Computed values

With GGA-PBEsol, we obtain for Ru2MnTa (No. 123) (remark: other calculations of this phase find no net moment) a total magnetic moment of 3.83 μB/formula unit.
With r²SCAN+U+rVV10, we obtain for Mn2OBr2 (I4/mmm) a magnetic moment per formula unit of 0.00 μB.
Calculations on MgBa2Li3Sb4 (No. 115) with r²SCAN+rVV10 (remark: the magnetic order is undecided) yield a total magnetic moment per formula unit of 0.8 μB.
Calculations on manganese aluminum (No. 221) with TPSS (remark: another spin order may be lower) yield a total magnetic moment per formula unit of 3.01 μB.
Calculations on L10 iron platinum (No. 123) with GGA-PBE yield a magnetic moment per formula unit of 3.27 μB.
Calculations on In6Se7 (R-3m) with r²SCAN yield a M_tot per f.u. of 0.00 μB.
Calculations on MnMg2Se3 (No. 44) with optPBE-vdW (remark: not the ground state) yield a magnetic moment per formula unit of 5.00 μB.
With r²SCAN, we obtain for In3Lu (No. 221) a total magnetic moment of 0.00 μB/formula unit.
With r²SCAN+rVV10, we obtain for Eu2SrI6 (No. 162) a total magnetization of 14.00 μB per formula unit.
With GGA-PBEsol, we obtain for VHf3CN3 (No. 38) (remark: another spin order may be lower) a net moment per formula unit of 0.7 μB.
With r²SCAN, we obtain for CaBaSi (No. 62) a net moment of 0.00 μB/formula unit.
Calculations on titanium triselenide (No. 11) with r²SCAN+rVV10 yield a total magnetization of 0.00 μB per formula unit.
Calculations on IrAuF7 (No. 15) with GGA-PBE yield a net magnetic moment of 0.00 μB per formula unit.
Calculations on HfLuSr2NaO6 (No. 9) with r²SCAN yield a magnetic moment per formula unit of 0.00 μB.
With r²SCAN, we obtain for Li3NiIr5Zn (P1) (remark: the magnetic order is undecided) a net magnetic moment of 0.63 μB/formula unit.
With r²SCAN, we obtain for V4SbS8 (No. 216) a M_tot per f.u. of 7.49 μB.
With r²SCAN, we obtain for Al15Zr7HfLu17C32 (No. 8) a magnetic moment per formula unit of 0.00 μB.
Calculations on Co3KO6 (No. 162) with r²SCAN+U yield a total spin moment per formula unit of 0.00 μB.
Calculations on Ni3Cr (No. 59) with r²SCAN (remark: not the ground state) yield a magnetic moment of 2.08 μB/formula unit.
Calculations on Ti5ZnGa3 (P63/mcm) with r²SCAN yield a magnetic moment of 0.00 μB per formula unit.
Calculations on FeHBr4 (Cc) with r²SCAN+U+rVV10 yield a total spin moment per formula unit of 0.00 μB.
Calculations on Th2CH3 (No. 166) with r²SCAN yield a net magnetic moment of 0.00 μB/formula unit.
With r²SCAN, we obtain for RuNiMnGe (No. 216) a total magnetization of 5.0 μB per formula unit.
With r²SCAN, we obtain for NiHfGe (No. 62) a net magnetic moment of 0.00 μB per formula unit.
With r²SCAN+rVV10, we obtain for Hg4SeS3 (No. 6) a net moment of 0.00 μB/formula unit.
With r²SCAN+U, we obtain for MnNbI5 (Ama2) a magnetic moment per formula unit of 0.00 μB.
With r²SCAN, we obtain for Mo5Ba2O6N3 (No. 115) a net moment per formula unit of 0.00 μB.
With r²SCAN, we obtain for In12Mg11Y10O44 (No. 2) a magnetic moment of 0.00 μB per formula unit.
With GGA-PBE, we obtain for TiCoCu2 (Pmmm) a total spin moment of 0.41 μB/formula unit.
With r²SCAN+D4, we obtain for p-chloranil (C6O2Cl4) a magnetic moment per formula unit of 0.00 μB.
Calculations on In2GeTe4 (No. 166) with r²SCAN+rVV10 yield a M_tot per f.u. of 0.00 μB.
Calculations on Cu2Co (No. 139) with r²SCAN (remark: another spin order may be lower) yield a magnetic moment of 1.72 μB per formula unit.